Simulation summary

| crystal | space group | functional | result |
|---|---|---|---|
| lithium tantalate (LiTaO3) | Cmcm | PBE | conventional cell volume 291.2 Å³; number of atoms in the cell 20; volume per atom 14.56 Å³ |
| Ti3Nb2B6 | Cmmm | r2SCAN | unit-cell volume 227.0 Å³; number of atoms in the cell 22; volume per atom 10.32 Å³ |
| CsNa2BN2 | I4/mmm | PBEsol+D3(BJ) | unit cell volume 188.6 Å³; number of formula units Z 2 |
| Nb2TaC3 | P-3m1 | r2SCAN | unit cell volume 67.24 Å³; number of formula units Z 1; volume per atom 11.21 Å³ |